Task: estimate the r²SCAN+rVV10 result for Ba2PdH4 (space group Pnma).
Answer: unit cell volume (28 atoms) 464.0 Å³ and volume per atom 16.57 Å³

Q: What does revPBE+D3 give for Nd3Ni13B2 (space group P6/mmm)?
A: The unit cell volume is 229.9 Å³, the number of formula units Z is 1 and the volume per atom is 12.77 Å³.